Calculated properties

crystal	space group	theory	m*_DOS (electrons) [m_0]	CB effective density of states at 300 K [per cm³]	splitting between the lowest and second-lowest conduction bands [eV]	mh [m_0]	mh* (DOS) [m_0]	valence band effective density of states Nv at 300 K [per cm³]
rhombohedral MoTeSe	R3m, rhombohedral	r2SCAN+rVV10	2.2	8e+19	0.72	1.1	1.1	3.1e+19
hexagonal La3(TeO6)(BO3)	P63, hexagonal	DFT-r2SCAN	1.3	3.7e+19	0.09	17	15	1.5e+21